First-principles data

Li2SiO3(100) covered by TiN(001) by r2SCAN+rVV10 (remark: this method failed a lab check: a work of adhesion's change between two substrates) → work of separation 0.580 J/m2, effective work of adhesion min(W_sep, 2γ_metal) 0.579 J/m2, contact angle (CA) 132 deg